ZnAu [P213] by vdW-DF-cx → volume of the unit cell 124.2 Å³, number of formula units Z 4
tetradymite-type Bi2Se2Te by SCAN+rVV10 → volume of the unit cell (hexagonal axes) 458.6 Å³, number of formula units Z 3
Al2GaYO6 [R3] by MACE-MPA-0 (machine-learned potential) → volume of the unit cell (hexagonal axes, 30 atoms) 309.6 Å³, volume per atom 10.32 Å³
VTaP4 [Cm] by r2SCAN meta-GGA → volume of the unit cell (12 atoms) 177.8 Å³
GaScS3 [Pnma] by r2SCAN+rVV10 → volume of the unit cell (20 atoms) 451.0 Å³, volume per atom 22.55 Å³
PbCdMg2 [F-43m] by PET-OMat-S (machine-learned potential) → volume of the unit cell (16 atoms) 402.8 Å³
Ga5Re [Cmce] by r2SCAN meta-GGA → volume of the unit cell 860.6 Å³, number of atoms in the cell 48
Ta3Hf2 [C2/m] by PET-OMat-S (machine-learned potential) → volume of the unit cell (Z = 2) 197.5 Å³, volume per atom 19.75 Å³
beta-molybdenum monoboride [Cmcm] by HSEsol → volume of the unit cell (8 atoms) 80.09 Å³, volume per atom 10.01 Å³
Be2Hg2ZnTe5 [I-4m2] by MACE-MPA-0 (machine-learned potential) → volume of the unit cell 586.8 Å³, number of formula units Z 2
Hg3S2Se [Immm] by HSE06 hybrid DFT → volume of the unit cell 262.0 Å³, number of formula units Z 2
CaRa2Br6 [P-62m] by r2SCAN+rVV10 → volume of the unit cell (9 atoms) 290.0 Å³, volume per atom 32.22 Å³
Ba6SiGeO10 [I-42m] by DFT (PBE) → volume of the unit cell 632.8 Å³, number of formula units Z 2
Ga2InBSb4 [Pmm2] by PET-OMat-S (machine-learned potential) → volume of the unit cell 226.0 Å³, number of formula units Z 1
Y2CoFeCSi2 [Cm] by PET-OMat-S (machine-learned potential) → volume of the unit cell (Z = 2) 214.6 Å³
Zn6AuIr5 [Immm] by r2SCAN meta-GGA → volume of the unit cell (24 atoms) 330.7 Å³